Calculated properties

When LaMn2SbBi (P3m1) is calculated with LDA, the cell volume (Z = 1) is 122.1 Å³.
We ran HSE on rock-salt CsF and found that its cell volume (Z = 4) is 223.9 Å³.
We ran MACE-MPA-0 (machine-learned potential) on LaFeO₃ (#167) and found that its cell volume (hexagonal axes, Z = 6) is 376.5 Å³.
We ran r²SCAN on Hf₃NbO (#166) and found that its cell volume (hexagonal axes, Z = 3) is 260.9 Å³.
We ran r²SCAN on CaCuF₄ (#140) and found that its cell volume is 298.8 Å³, its number of atoms in the cell is 24 and its volume per atom is 12.45 Å³.
When Ti6N (P-31m) is calculated with GGA-PBEsol, the cell volume (Z = 1) is 104.6 Å³ and the volume per atom is 14.94 Å³.
We ran r²SCAN on Sr3Ca4Al7 (R-3m) and found that its cell volume (hexagonal axes) is 1170 Å³ and its number of atoms in the cell is 42.
When YAgSe₂ (#113) is calculated with LDA, the cell volume is 182.2 Å³ and the number of atoms in the cell is 8.
We ran r2SCAN+rVV10 on MnGeI (P-3m1) and found that its cell volume is 151.1 Å³, its number of formula units Z is 2 and its volume per atom is 25.19 Å³.
When GaTaO4 (Cmmm) is calculated with PET-OMat-S (machine-learned potential), the cell volume is 135.9 Å³ and the number of formula units Z is 2.
We ran PET-MAD-S 1.6 (machine-learned potential) on Zr₄VC₅ (#166) and found that its cell volume (hexagonal axes, Z = 3) is 367.8 Å³ and its volume per atom is 12.26 Å³.
We ran MACE-MPA-0+D3(BJ) (machine-learned potential) on BiSbSe3 (R3m) and found that its cell volume (hexagonal axes, 15 atoms) is 409.3 Å³.
We ran r2SCAN+U on La₂TiO₅ (#11) and found that its cell volume (16 atoms) is 251.2 Å³ and its volume per atom is 15.70 Å³.
We ran r²SCAN on Ba₅PdSn₂ (#69) and found that its cell volume (Z = 8) is 2620 Å³.
We ran MACE-MPA-0 (machine-learned potential) on CdSnO₃ (#12) and found that its cell volume is 278.6 Å³ and its number of formula units Z is 4.
We ran r²SCAN on LiCeOS (#129) and found that its cell volume is 137.4 Å³ and its number of atoms in the cell is 8.